DFT results

| Crystal | Symmetry | System | Functional | Result |
|---|---|---|---|---|
| Al3CuP2Se2 | P-4m2 | at 600 K | r²SCAN | frequency ω at which the normalized cumulative κ_L of 100 nm grains reaches 50% 98 cm^-1; frequency ω at which the normalized cumulative κ_L of 100 nm grains reaches 90% 307 cm^-1 |
| tantalum dioxide bromide | P4/mmm | - | r²SCAN | clamped-ion permittivity ε_∞ computed with the r2SCAN functional 4.32 |